Computed values

- Hf-Pt-Cu compound HfPt₆Cu (Fm3̄m): DFT (PBE) density 18.69 g/cm^3, decomposition energy (negative if stable) 48 meV atom⁻¹, cohesive energy per atom 5.94 eV atom⁻¹, density of states at the Fermi level 1.01 per eV per atom
- Ga (Cmce): r2SCAN meta-GGA density of states within about 0.2 eV of the Fermi energy 0.154 states/eV per atom, mean Fermi velocity ⟨vF⟩ 8.248 10⁵ m/s, Drude ħω_p (rms average over x, y and z) 5.480 eV, product of resistivity and electron mean free path, averaged over directions 21.06 10⁻¹⁶ Ω m²
- Ruddlesden-Popper Sr₃Mn₂O₇: r²SCAN+U density 5.56 g/cm^3, decomposition energy (negative if stable) 8 meV atom⁻¹
- K₂PdI₂Br₄ (Cm): r2SCAN meta-GGA density 4.21 g/cm^3, decomposition energy (negative if stable) 21 meV atom⁻¹, cohesive energy per atom 2.54 eV atom⁻¹
- BaMg₂Si₂ (barium magnesium silicide) (I4/mmm): PET-OMAD-S (machine-learned potential) isotropic shear modulus μ (Hill approximation) 40.80 GPa, E_Hill 95.37 GPa, C11 104.3 GPa, C12 18.90 GPa, C13 24.67 GPa, C33 87.56 GPa
- Y-Lu-Hf-Zr compound Y₃LuHf₈Zr₄ (P6̄m2): MACE-MPA-0 (machine-learned potential) bulk elastic modulus 80 GPa
- Gd-Pt-Zn compound GdPtZn₂ (I4/mmm): r2SCAN meta-GGA computed VBM–CBM gap 0.00 eV
- Lu2NbMoC4 (R-3m): r2SCAN meta-GGA density 10.00 g/cm^3, decomposition energy (negative if stable) 46 meV atom⁻¹, cohesive energy per atom 6.91 eV atom⁻¹, density of states at the Fermi level 0.35 per eV per atom
- ThAu2Ge2 (I4/mmm): r2SCAN meta-GGA computed VBM–CBM gap 0.00 eV
- Ba₂CuAuAs₂ (barium copper gold arsenide) (P3̄m1): HSE06 hybrid DFT computed VBM–CBM gap 0.00 eV
- ZnBe₃ReN₅ (zinc beryllium rhenium nitride) (P2₁): r²SCAN+rVV10 density 6.09 g/cm^3, decomposition energy (negative if stable) 72 meV atom⁻¹, cohesive energy per atom 5.16 eV atom⁻¹
- Ir/Rh/Pt(111) at +2% strain: RPBE d-band center -1.89 eV, minimum exchange energy with the second layer -0.10 eV, OH scaling-relation residual 0.18 eV
- LaAlH₆ (lanthanum aluminum hydride) (R3̄m): HSE06 hybrid DFT computed smallest direct gap 4.04 eV, density 3.72 g/cm^3, decomposition energy (negative if stable) -44 meV atom⁻¹
- Cs2CuVS4 (Fddd): r²SCAN+rVV10 maximum eigenvalue of the hole effective-mass tensor 42.34 m₀, density of states effective mass of holes mdh 6.36 m₀, energy separation between the highest and second-highest valence bands at the VBM k-point 0.04 eV, closest approach in energy of the top valence band to the next lower band around the VBM 0.00 eV
- NiAs-type IrTe: r²SCAN+rVV10 formation energy 0.07 eV atom⁻¹
- La4O4Te3I4 (P2): r²SCAN+rVV10 G 14 GPa, elastic modulus (E) 34 GPa